DFT results

* Pd5Cu2In (space group I4/mmm): r2SCAN CIELAB lightness L* 83, a* 0.00, CIE 1976 b* coordinate 4, C* value in CIELAB color space 4
* pre-perovskite lead titanate, missing O atom (VO), 8h site at (0.26, 0.55, 0): DD-RSH-CAM double donor level (+2/+1) above E_v 2.76 eV
* Y₅Ga₂Pb₁₃ (space group #10): r2SCAN density ρ 9.89 g/cm³, energy above the lowest-energy combination of other phases 54 meV atom⁻¹, cohesive energy of the solid 3.51 eV per atom, D(E_F) 0.56 per eV per atom
* Ba2Al (space group C2/m): r2SCAN+rVV10 density ρ 3.56 g/cm³
* CsNaLa2Th5Sb8 (space group P3m1): r2SCAN+rVV10 mean specific surface energy of the Wulff polyhedron 0.26 J/m2, fractional area of the dominant set of symmetry-equivalent faces on the Wulff polyhedron 74 %, flatness of the equilibrium crystal habit 6.49, elongation of the equilibrium crystal shape 1, ECS sphericity 0.52, ΔE_f (5 nm particle) -0.955 eV per atom
* YbCu₂Ge₂ (space group #139): r2SCAN magnitude of the Ge quadrupole coupling constant 26.1 MHz, highest Ge NQR frequency 4.34 MHz
* Fe2CoPt3 (space group Cmmm): r2SCAN N_3d(E_F) of Fe in states/(eV·Fe atom) 0.67, N_3d(E_F) of Co in states/(eV·Co atom) 1.15, N_5d(E_F) of Pt in states/(eV·Pt atom) 0.25
* Ni5Zn2Si (space group I4/mmm), (114) surface, no spin: r2SCAN surface energy σ 1.71 J/m2
* VSnO₄ (space group #65): HSE06 volume per atom 10.8 Å^3/atom
* Ba₂CaWN₄ (space group #70), hole carriers: r2SCAN + SOC thermoelectric power at 300 K and a carrier density of 1e+18 cm⁻³ 602 μV/K, thermoelectric power at 300 K and a carrier density of 1e+19 cm⁻³ 405 μV/K, thermoelectric power at 300 K and a carrier density of 1e+20 cm⁻³ 216 μV/K, thermoelectric power at 300 K and a carrier density of 1e+21 cm⁻³ 66 μV/K
* BaCa2WN4 (space group Pmn21): r2SCAN energy above hull (E_hull) 44 meV atom⁻¹, cohesive energy of the solid 5.37 eV per atom, density ρ 5.15 g/cm³, E_form (SOC) -1.198 eV per atom
* Y₄Pt₂Zn (space group #166): r2SCAN d_NN(Y–Pt) 2.95 angstrom, d_NN(Y–Zn) 3.03 angstrom
* B2AsN (space group P-4m2), +1% biaxial strain in the (001) plane: SG4 lowest ω_opt(Γ) (< 0 if imaginary) 296.9 cm^-1
* SrMnSi₂O₆ (space group #15): r2SCAN+U square root of the a-axis mean-square displacement of Si at 298 K 0.063 angstrom, rms vibrational amplitude of Si in the b direction at 298 K 0.070 angstrom, root-mean-square displacement of silicon along the c axis at 298 K 0.062 angstrom, square root of the a-axis mean-square displacement of O at 298 K 0.087 angstrom, rms vibrational amplitude of O in the b direction at 298 K 0.087 angstrom, root-mean-square displacement of oxygen along the c axis at 298 K 0.082 angstrom
* ZrNi₉Zn₂ (space group #123): r2SCAN Re ε_r at 633 nm wavelength -13, imaginary part of the dielectric constant at a wavelength of 633 nm 26
* PtCoO₂(0001) (R-3m)/Ta₃N₅(001) (Cmcm): r2SCAN+rVV10 (remark: this method failed a lab check: work of separation) interfacial work of separation 3.76 J/m2